{"compound": "Ba3GeN", "space_group": "Pnma", "method": "a learned potential, on a structure that the potential relaxed and DFT didn't", "equilibrium volume V0 from ML force field relaxation only (no DFT relaxation) [Å³/atom]": 30.94, "E_f (MLIP energy and geometry, not DFT-relaxed) [eV/atom]": -0.541, "MLP-predicted formation energy with respect to competing phases for a structure relaxed by the MLP only, without DFT [meV/atom]": 51}
{"compound": "Lu3CrO6", "space_group": "P21/c", "method": "a learned potential, on a structure that the potential relaxed and DFT didn't", "equilibrium volume V0 from ML force field relaxation only (no DFT relaxation) [Å³/atom]": 11.73, "E_f (MLIP energy and geometry, not DFT-relaxed) [eV/atom]": -3.520, "MLP-predicted formation energy with respect to competing phases for a structure relaxed by the MLP only, without DFT [meV/atom]": 86}
{"compound": "Cr4NiH5", "space_group": "I-4m2", "method": "a learned potential, on a structure that the potential relaxed and DFT didn't", "equilibrium volume V0 from ML force field relaxation only (no DFT relaxation) [Å³/atom]": 7.54, "E_f (MLIP energy and geometry, not DFT-relaxed) [eV/atom]": 0.119, "MLP-predicted formation energy with respect to competing phases for a structure relaxed by the MLP only, without DFT [meV/atom]": 130}
{"compound": "NbP5O15", "space_group": "P1", "method": "a learned potential, on a structure that the potential relaxed and DFT didn't", "equilibrium volume V0 from ML force field relaxation only (no DFT relaxation) [Å³/atom]": 13.42, "E_f (MLIP energy and geometry, not DFT-relaxed) [eV/atom]": -2.359, "MLP-predicted formation energy with respect to competing phases for a structure relaxed by the MLP only, without DFT [meV/atom]": 60}